Calculated properties

Crystal, Space group, System, Theory, Remark, Result
monoclinic Hf2SnSSe5, Cm, uniaxial strain ε = +3% along [010], rVV10, -, volume 26.2 Å³/atom
hexagonal Sr3MnAsF5, P63mc, -, r²SCAN+U, -, largest atomic moment 4.00 μB; magnetisation 0.00 T; lead of parallel spins over the best other order -80 meV per magnetic atom
orthorhombic Mg2NiO3, Immm, "(010) surface, top layer Mg2NiO3, then Mg2NiO3", r²SCAN+U, -, filled surface states above valence top 0.21 eV; empty surface states below conduction bottom 0.75 eV; tensile surface stress averaged over directions 3.5 N/m
Ba5SrTe6, C2/m, -, r²SCAN with spin–orbit coupling, -, undoped Seebeck coefficient (900 K) -298 μV/K
trigonal TlYCdCl6, P-31c, -, r²SCAN+rVV10, -, formation energy -1.94 eV/atom
stannite Cu2CdSnSe4, I-42m, -2.4% biaxial strain in the (100) plane, CHGNet 0.3.0 (machine-learned potential), without LO-TO splitting, highest zone-center phonon 163 cm-1
AgCuHgSnS4, I-4, at 300 K, r2SCAN, -, cubic forces at classical thermal displacements percent of harmonic 25; four phonon percent of heat carrying phonons scattering 33; tunnelling percent of conductivity 11
trigonal Li2PaBr6, P-31c, -, r²SCAN+rVV10, -, formation energy -1.72 eV/atom